Computed values

r2SCAN+rVV10 gives CsGeNbS5 (P-1, no. 2) an electron effective mass in a direction tilted 5 degrees from the a axis of 0.24 mₑ, an electron effective mass at 19° from the normal to the ac plane of 1.7 mₑ and an out-of-plane (⊥ ab) electron effective mass m* of 36 mₑ.
r2SCAN+U+rVV10 predicts that Rb2CaMnBr6 (R-3, no. 148) has an electron eff. mass (ab plane) of 4.4 mₑ.
r2SCAN+rVV10 predicts that SbOBr (C2/m, no. 12) has an electron effective mass in a direction tilted 13 degrees from the a axis of 0.19 mₑ, an electron mass parallel to the b-axis of 1.4 mₑ and an electron effective mass at 13° from the normal to the ab plane of 1.6 mₑ.
r2SCAN+U+rVV10 predicts that MnAu2F8 (P-1, no. 2) has an effective electron mass at 5° to the [01−1] direction of 1.6 mₑ and an electron effective mass in a direction tilted 3 degrees from the a axis of 5.4 mₑ.
r2SCAN+rVV10 gives RbNaScCl5 (C2/c, no. 15) an electron effective mass along c of 1.3 mₑ and an electron effective mass perpendicular to the bc plane of 15 mₑ.
r2SCAN meta-GGA gives RbK2AuO2 (Pnnm, no. 58) an electron effective mass along c of 0.54 mₑ, an electron effective mass along the a axis of 1.1 mₑ and an electron mass parallel to the b-axis of 4.0 mₑ.
r2SCAN meta-GGA predicts that Lu2Hf2O7 (C2/m, no. 12) has an electron effective mass at 15° from the normal to the ab plane of 0.45 mₑ, an electron mass parallel to the b-axis of 0.49 mₑ and an electron effective mass in a direction tilted 15 degrees from the a axis of 0.49 mₑ.
r2SCAN+U predicts that Ca3MgFe2(CO3)6 (P-1, no. 2) has an electron effective mass in a direction tilted 3 degrees from the a axis of 4.1 mₑ and an electron effective mass at 3° from the normal to the ac plane of 4.3 mₑ.
r2SCAN meta-GGA predicts that HgAuO2 (P-1, no. 2) has an electron effective mass at 13° from the normal to the ab plane of 0.30 mₑ, an effective electron mass at 20° to the [110] direction of 0.48 mₑ and an electron effective mass in a direction tilted 18 degrees from the a axis of 3.4 mₑ.
r2SCAN+rVV10 predicts that AuInSnSe3 (Cmcm) has an electron effective mass along the a axis of 0.30 mₑ, an electron effective mass along c of 0.37 mₑ and an electron mass parallel to the b-axis of 0.56 mₑ.
r2SCAN meta-GGA predicts that KNaCuP (P21/m, no. 11) has an electron mass parallel to the b-axis of 0.13 mₑ, an out-of-plane (⊥ ab) electron effective mass m* of 0.78 mₑ and an electron effective mass along the a axis of 0.95 mₑ.
r2SCAN+rVV10 predicts that ordered Cs0.2K0.8Br (Immm, no. 71) has an electron effective mass along the a axis of 0.39 mₑ, an electron mass parallel to the b-axis of 0.39 mₑ and an electron effective mass along c of 0.40 mₑ.